DFT results

Al2 Mg1 O6 Ti1 (R3, #146), Ga(Ti) / r2SCAN with HSE06 band edges (remark: further charges may be stable) / emission width at 300 K (electron capture at charge 0) 0.75 eV
Ba2 Ga6 O11 (Pnnm, #58), v(O), site 8h at 0.18 0.55 0.16 / r2SCAN with HSE06 band edges (remark: further charges may be stable) / emission width at 300 K (hole capture at charge 0) 0.69 eV
SrLaGaO4 (I4mm), La vacancy / r2SCAN with HSE06 band edges / emission width at 300 K (electron capture at charge -2) 0.65 eV
In2 Se1 Te2 (Cc, #9), Co(In), site 4a at 0.05 0.26 0.51 / r2SCAN+rVV10 with HSE06 band edges / emission width at 300 K (electron capture at charge 0) 0.23 eV
RbBaScSi3O9 (P21/c), Mg on Sc's site / r2SCAN with HSE06 band edges (remark: further charges may be stable) / emission width at 300 K (electron capture at charge 0) 0.82 eV
La2 O4 Sr1 (Fd-3m, #227), Sr(La) / r2SCAN with HSE06 band edges (remark: further charges may be stable) / emission width at 300 K (electron capture at charge 0) 0.54 eV
InVO4-V, Mo(V) / r2SCAN with HSE06 band edges (remark: further charges may be stable) / emission width at 300 K (hole capture at charge 0) 0.46 eV
CuTiPSe5 (P-1), interstitial Cu / r2SCAN+rVV10 with HSE06 band edges / emission width at 300 K (hole capture at charge 0) 0.25 eV
Ag2 Se3 Si1 (P21/c, #14), As(Se), site 4e at 0.34 0.18 0.02 / r2SCAN with HSE06 band edges / emission width at 300 K (electron capture at charge 0) 0.27 eV
cubic SrTiO3 (Pm-3m), interstitial H / DD-RSH-CAM (remark: The perfect crystal gains by a distortion that a defect or a carrier set off in another calculation, so it is probably unstable at 0 K, and these numbers are for the undistorted form) / emission width at 300 K (hole capture at charge 0) 0.67 eV
HfTiO4 (P-1), N on O's site, site 2i at 0.22 0.08 0.88 / HSE06 hybrid DFT (remark: further charges may be stable) / emission width at 300 K (electron capture at charge 0) 0.72 eV
Bi1 Ca2 F1 (P21/c, #14), v(Bi) / r2SCAN+rVV10 with HSE06 band edges / emission width at 300 K (electron capture at charge +2) 0.33 eV
Ga1 Sb1, Sb(Ga) / r2SCAN+rVV10 with HSE06 band edges / emission width at 300 K (electron capture at charge +2) 0.19 eV
zeta-Nb2O5, S(O), site 8f at 0.11 0.45 0.97 / r2SCAN with HSE06 band edges (remark: further charges may be stable) / emission width at 300 K (hole capture at charge 0) 0.60 eV
As2TeSe2 (C2/m), Ge on As's site, site 4i at 0.3 0 0.86 / r2SCAN+rVV10 with HSE06 band edges (remark: The perfect crystal gains by a distortion that a defect or a carrier set off in another calculation, so it is probably unstable at 0 K, and these numbers are for the undistorted form) / emission width at 300 K (electron capture at charge 0) 0.25 eV
BaSi(PO4)2 (C2/m), O vacancy, site 4i at 0.32 0 0.88 / r2SCAN with HSE06 band edges (remark: further charges may be stable) / emission width at 300 K (electron capture at charge +2) 1.01 eV
Ga2 O9 Y4 (P21/c, #14), N(O), site 4e at 0.32 0.73 0.39 / r2SCAN with HSE06 band edges / emission width at 300 K (electron capture at charge 0) 0.70 eV
Ca1 O3 Sr2 (P-3m1, #164), v(Ca) / r2SCAN with HSE06 band edges / emission width at 300 K (electron capture at charge -1) 0.57 eV
Ba3 O5 Si1 (I4/mcm, #140), C(O), site 16l at 0.13 0.63 0.34 / r2SCAN with HSE06 band edges / emission width at 300 K (electron capture at charge 0) 0.60 eV
calcite-type ScBO3 (R-3c), Cl on O's site / r2SCAN with HSE06 band edges (remark: further charges may be stable) / emission width at 300 K (hole capture at charge 0) 0.69 eV
MgO (Fm-3m), S on O's site / HSE06 hybrid DFT (remark: further charges may be stable) / emission width at 300 K (electron capture at charge +1) 0.66 eV
Ba1 N10 Si7 (Pc, #7), v(N), site 2a at 0.22 0.16 0.34 / r2SCAN with HSE06 band edges (remark: further charges may be stable) / emission width at 300 K (hole capture at charge 0) 0.67 eV
ZrF4 (P21/c), Ta on Zr's site / r2SCAN with HSE06 band edges (remark: further charges may be stable) / emission width at 300 K (hole capture at charge 0) 0.81 eV
O3 Se1 Sr1 (P21/m, #11), H(i) / r2SCAN with HSE06 band edges / emission width at 300 K (hole capture at charge -1) 0.65 eV
CaGe2O5 (P-1), O vacancy, site 2i at 0.07 0.93 0.25 / r2SCAN with HSE06 band edges (remark: further charges may be stable) / emission width at 300 K (hole capture at charge 0) 0.74 eV
Ga7AlSb8 (F-43m), O on Sb's site, site 16e at 0.37 0.37 0.37 / r2SCAN+rVV10 with HSE06 band edges (remark: further charges may be stable) / emission width at 300 K (electron capture at charge +1) 0.25 eV
1T-PtS2 (P-3m1, #164), Mn(Pt) / r2SCAN+rVV10 with HSE06 band edges / emission width at 300 K (hole capture at charge -1) 0.20 eV
Al1 As1, Ge(As) / HSE06 hybrid DFT / emission width at 300 K (electron capture at charge 0) 0.34 eV
ferroelectric LiNbO3 (R3c, #161), v(O) / DD-RSH-CAM (remark: further charges may be stable) / emission width at 300 K (hole capture at charge +1) 0.76 eV
monoclinic YNbO4, Y(Nb) / r2SCAN with HSE06 band edges (remark: further charges may be stable) / emission width at 300 K (electron capture at charge -1) 0.65 eV
Cs1 Pr1 S2 (R-3m, #166), v(Pr) / r2SCAN+rVV10 with HSE06 band edges (remark: further charges may be stable) / emission width at 300 K (electron capture at charge -2) 0.40 eV
Al2AsP (P-4m2), As on Al's site / r2SCAN with HSE06 band edges / emission width at 300 K (hole capture at charge 0) 0.23 eV